DD-r2SCANH gives Mg3CdS4 in R-3m, no. 166 (lattice parameters set to Mg3ZnS4 values) a calculated Eg (direct) of 4.097 eV.
B1WC predicts that Rb2Na2Li2SbP in Pm has a calculated Eg (direct) of 1.528 eV and a median optical excitation energy of 3.583 eV.
HSEsol predicts that In6P3SbAs2 in Cm, no. 8 has a calculated Eg (direct) of 0.322 eV.
r2SCAN+D4 predicts that SiC2N4 in Pn-3m, no. 224 has a calculated Eg (direct) of 4.840 eV.
Experimentally, unstrained ZnSe (wurtzite, P63mc) has a band gap of 2.8 eV (0 K, direct). r2SCAN meta-GGA predicts that wurtzite zinc selenide (uniaxial [1-100] strain of +3%) has a calculated Eg (direct) of 1.801 eV.
MS2 predicts that TaPtAl in F-43m, no. 216 (lattice parameters set to TaPtGa values) has a calculated Eg (direct) of 0.568 eV.
DD-r2SCANH gives ZnHgIn2F10 in P-1, no. 2 a calculated Eg (direct) of 7.031 eV.
GW (G₀W₀@HSE06) predicts that Ga2Al4As5P in P3m1, no. 156 has a calculated Eg (direct) of 2.298 eV and a median optical excitation energy of 5.593 eV.
HSE06 hybrid DFT gives Y3AlO6 in R3, no. 146 (at 9 GPa) a calculated Eg (direct) of 6.224 eV.
HSE06 hybrid DFT gives MgCdZnS3 in R3m, no. 160 (uniaxial [11-20] strain of +2%) a calculated Eg (direct) of 2.828 eV.
HSE06 hybrid DFT gives Cd3HgSTe3 in P3m1, no. 156 a calculated Eg (direct) of 0.640 eV.
HSE06 hybrid DFT gives KCuTe in Cmcm, no. 63 (remark: doubtful: the cell isn't fully relaxed) a calculated Eg (direct) of 3.129 eV and a hole effective mass mh* harmonically averaged over directions of 1.043 m₀.
revPBE0 predicts that Ga2AlNP2 in I-4m2, no. 119 (uniaxial [001] strain of -1.5%) has a calculated Eg (direct) of 2.377 eV.
As measured, As2S3 (phase not stated) has a smallest direct gap of 2.8 eV (single crystal, absorption). PBEsol+D3 predicts that As2S3 (arsenic trisulfide) in P-1, no. 2 has a calculated Eg (direct) of 2.052 eV.
HSE06 hybrid DFT gives InAl3N4 in R3m, no. 160 a calculated Eg (direct) of 2.457 eV.
HSE06 hybrid DFT gives Na2ZnGeSeS3 in Cm, no. 8 a calculated Eg (direct) of 2.397 eV.